{"formula": "cubic perovskite MnTlCl3", "xc": "MS2", "spin contribution to the Mn magnetic moment [μ_B]": 4.34, "experiment": "MnTlCl3 (phase not stated): ordered moment 4.7 μB (for Mn, 4.2 K, neutron diffraction)"}